Crystal	Symmetry	Theory	Result
YRh3C	Pm-3m	PET-OMAD-S (machine-learned potential)	lowest q = 0 optical phonon frequency ν_opt (minus sign if imaginary) 133.0 cm⁻¹; mean coefficient of linear thermal expansion at T = 300 K 8.447 ×10⁻⁶ K⁻¹; heat-capacity-weighted average of the mode Grüneisen parameters at 300 K 1.965; isobaric heat capacity C_p at T = 300 K 112.75 J/(mol K); standard entropy at 298.15 K 150.15 J/(mol K)
CaPb₃	Pm3̄m	GGA-PBEsol	mean coefficient of linear thermal expansion at T = 300 K 20.93 ×10⁻⁶ K⁻¹; heat-capacity-weighted average of the mode Grüneisen parameters at 300 K 1.908; isobaric heat capacity C_p at T = 300 K 103.00 J/(mol K); standard entropy at 298.15 K 209.08 J/(mol K)